Computed values

Compound & Space group & Theory & Result \\
\hline
orthorhombic TiSnF8 & Cmmm & vdW-DF-cx & cell volume V (Z = 2) 261.1 Å³ \\
monoclinic In5GaAs2Sb4 & C2 & r2SCAN & unit cell volume 762.8 Å³; number of atoms in the cell 24 \\
monoclinic TlCuFeS2 & Cc & r2SCAN & cell volume V 399.6 Å³; number of formula units Z 4 \\
orthorhombic RbO4Br & Pnma & MACE-MPA-0 (machine-learned potential) & volume of the unit cell (Z = 4) 477.7 Å³ \\
trigonal TiPbCSn & P3m1 & PBEsol & unit cell volume (8 atoms) 163.5 Å³ \\
monoclinic SrCaAuAsO6 & Cm & PBEsol & unit-cell volume 255.8 Å³; number of formula units Z 2; volume per atom 12.79 Å³ \\
tetragonal MgCdPbHgSe4 & I-4 & CHGNet 0.3.0 (machine-learned potential) & unit cell volume 503.8 Å³; number of formula units Z 2 \\
stannite Cu2CoGeSe4 & - & PBEsol & cell volume V 328.7 Å³; number of formula units Z 2 \\
cubic MoCoSi & F-43m & PBEsol & unit cell volume (12 atoms) 165.6 Å³ \\
monoclinic Sn3Se3S & P21/m & r2SCAN & cell volume V 381.4 Å³; number of formula units Z 2 \\
LuSbTe & P4/nmm & r2SCAN & unit cell volume (6 atoms) 162.8 Å³ \\
orthorhombic ytterbium(II) chloride & Pbca & LAK & cell volume V (24 atoms) 607.2 Å³ \\
9R-BaMnO3 & R-3m & r2SCAN+U & unit cell volume (hexagonal axes, Z = 9) 584.1 Å³; volume per atom 12.98 Å³ \\
cubic MoPt & Pm-3m & PET-OMat-S (machine-learned potential) & volume of the unit cell (Z = 1) 32.07 Å³ \\
tetragonal Ba2SnZrO6 & P4/mmm & PBEsol & volume of the conventional unit cell 143.3 Å³; number of atoms in the cell 10 \\
ScCo2Pt & Pm & r2SCAN & unit cell volume 682.6 Å³; number of atoms in the cell 48 \\
CaAuP & P63/mmc & r2SCAN & unit cell volume (6 atoms) 124.7 Å³ \\
monoclinic Ag3InS3 & P21/c & r2SCAN & conventional cell volume 613.2 Å³; number of atoms in the cell 28 \\
B1 barium sulfide & - & revTPSS & volume of the conventional unit cell (Z = 4) 264.0 Å³ \\
rhombohedral Mg3Cd3In & R3 & r2SCAN & unit-cell volume (hexagonal axes) 459.7 Å³; number of atoms in the cell 21 \\
Hf2TiTe6 & C2/m & r2SCAN+rVV10 & unit cell volume (18 atoms) 534.7 Å³ \\
rhombohedral Ge3Si7 & R3m & MS-B86bl & unit cell volume (hexagonal axes) 630.8 Å³; number of formula units Z 3; volume per atom 21.03 Å³ \\
RbFeF6 & R-3m & r2SCAN+rVV10 & cell volume (hexagonal axes, Z = 3) 348.6 Å³ \\
hexagonal LiCuZn2 & P63/mmc & PET-MAD-S 1.6 (machine-learned potential) & cell volume 115.4 Å³; number of formula units Z 2; volume per atom 14.43 Å³ \\
tetragonal SmRu2SiP & I4mm & PBE & unit cell volume (10 atoms) 165.9 Å³; volume per atom 16.59 Å³ \\
tetragonal MgScAu2 & P4/mmm & PBEsol & unit cell volume 72.81 Å³; number of atoms in the cell 4 \\
perovskite-type rubidium niobate & Amm2 & PBE & volume of the conventional unit cell (10 atoms) 144.5 Å³ \\
UAs & Pm-3m & PBEsol & volume of the conventional unit cell (2 atoms) 41.00 Å³ \\
tetragonal Ca2Pt4CuSn3 & P-4m2 & r2SCAN & unit cell volume 207.5 Å³; number of atoms in the cell 10; volume per atom 20.75 Å³ \\
orthorhombic La2BiO2 & Cmcm & r2SCAN+rVV10 & unit cell volume (Z = 8) 934.4 Å³ \\
hexagonal Mg2LaCdP3 & P63/mmc & r2SCAN+SOC & unit-cell volume (14 atoms) 335.9 Å³ \\
cubic HfCoNiGa & F-43m & r2SCAN & volume of the conventional unit cell 220.6 Å³; number of formula units Z 4 \\